r2SCAN+rVV10 predicts that La2ZnBi4 [P-4m2] has a real part of the dielectric constant at a wavelength of 633 nm of 8.2 and an imaginary part of the relative permittivity at 633 nm of 16.
r²SCAN predicts that FeZn7 [Fm-3m] has a real part of the dielectric constant at a wavelength of 633 nm of -9.0 and an imaginary part of the relative permittivity at 633 nm of 25.
r²SCAN gives Hf2MoSn [P4/mmm] a real part of the dielectric constant at a wavelength of 633 nm of 8.2 and an imaginary part of the relative permittivity at 633 nm of 24.
r²SCAN predicts that Pt3AgB [Imm2] has a real part of the dielectric constant at a wavelength of 633 nm of -6.8 and an imaginary part of the relative permittivity at 633 nm of 19.